DFT results

B2 AgMg (space group Pm-3m) by DFT (PBE) → cell volume (2 atoms) 37.02 Å³, volume per atom 18.51 Å³
InAl2P2Sb (space group I-4m2) by DFT (r2SCAN) → unit-cell volume 299.8 Å³, number of atoms in the cell 12
Fe3Al3Se4O4 (space group R3m) by DFT (PBE) → cell volume (hexagonal axes, 42 atoms) 608.4 Å³
Y3Si2F (space group P-4m2) by DFT (PBEsol) → unit cell volume (6 atoms) 136.3 Å³
MoS2 (molybdenum sulfide) (space group P42/mnm) by SCAN → volume of the conventional unit cell (6 atoms) 110.4 Å³
2H-AgNiO2 (space group P63/mmc) by PET-OMat-S (machine-learned potential) → unit cell volume 95.87 Å³, number of formula units Z 2, volume per atom 11.98 Å³
CoGa intermetallic (space group P213) by DFT (r2SCAN) → cell volume 98.02 Å³, number of atoms in the cell 8
LaCuO3 (lanthanum copper oxide) (space group Pbcm) by SevenNet-0 (machine-learned potential) → unit-cell volume (20 atoms) 282.8 Å³
NbSi (niobium silicide) (space group Cmmm) by PET-OMAD-S (machine-learned potential) → unit cell volume 61.80 Å³, number of formula units Z 2, volume per atom 15.45 Å³
Mg5Y intermetallic (space group P4/mmm) by DFT (r2SCAN) → unit cell volume (6 atoms) 144.0 Å³
Tl2MnCl6 (thallium manganese chloride) (space group Fm-3m) by DFT (PBEsol) → unit cell volume 873.4 Å³, number of formula units Z 4
LiNaGa2S4 (lithium sodium gallium sulfide) (space group I-4) by optB86b-vdW → cell volume V 345.3 Å³, number of formula units Z 2, volume per atom 21.58 Å³
SrPbF4 (space group P4/mmm) by DFT (PBE) → unit cell volume 105.0 Å³, number of formula units Z 1
Cs3AlF6 (space group Fm-3m) by PET-MAD-S 1.6 (machine-learned potential) → unit-cell volume (Z = 4) 791.6 Å³
C14H18Ag2Cl4N2 (space group C2/m) by r2SCAN+D3(BJ) → unit cell volume (80 atoms) 884.5 Å³
scheelite-type CaMoO4 (space group I41/a) by PET-MAD-S 1.6 (machine-learned potential) → volume of the conventional unit cell 311.6 Å³, number of atoms in the cell 24
TaTe2 (space group P-1) by r2SCAN+D4 → volume of the conventional unit cell 1096 Å³, number of atoms in the cell 39
Sn4S3Te (space group Amm2) by DFT (PBEsol) → volume of the unit cell (16 atoms) 410.1 Å³, volume per atom 25.63 Å³
Nb5Ag intermetallic (space group Cmmm) by DFT (r2SCAN) → cell volume V (12 atoms) 214.1 Å³
Ba4AsTe2I (space group I4/mmm) by DFT (r2SCAN) → unit cell volume (16 atoms) 688.0 Å³
YScS2I2 (space group Pmm2) by vdW-DF-cx → unit-cell volume (6 atoms) 187.0 Å³
MgHgSeTe (space group P3m1) by DFT (PBE) → conventional cell volume (4 atoms) 129.4 Å³
AuInSe2 (gold indium selenide) (space group R-3m) by hybrid DFT (HSE06) → unit-cell volume (hexagonal axes) 332.5 Å³, number of formula units Z 3
Ag2TeI6 (space group Fdd2) by DFT (r2SCAN) → unit cell volume 2862 Å³, number of atoms in the cell 72
cubic BaNbO3 by DFT (PBEsol) → volume of the conventional unit cell 67.60 Å³, number of formula units Z 1
SnGe (tin germanide) (space group Pmma) by GFN1-xTB (tight binding) → conventional cell volume (4 atoms) 113.2 Å³
La3AlO (lanthanum aluminum oxide) (space group Pm-3m) by r2SCAN+rVV10 → cell volume 126.4 Å³, number of formula units Z 1
Pb2ZrTiO6 (lead zirconium titanium oxide) (space group Pmm2) by MACE-MPA-0 (machine-learned potential) (remark: doubtful: it relaxed to a cell whose proportions differ from the given one's by over 8%) → unit-cell volume (10 atoms) 147.3 Å³
perovskite KUO3 by r2SCAN+U → unit cell volume (Z = 1) 79.95 Å³
HfTa7Pt8Ga8 (space group F-43m) by DFT (r2SCAN) → unit cell volume (96 atoms) 1760 Å³
Bi2Te3 (bismuth telluride) (space group R-3m) by r2SCAN+rVV10 → unit cell volume (hexagonal axes) 526.6 Å³, number of atoms in the cell 15
VSnAs2 (vanadium tin arsenide) (space group P-1) by r2SCAN+rVV10 → cell volume (Z = 20) 1640 Å³, volume per atom 20.50 Å³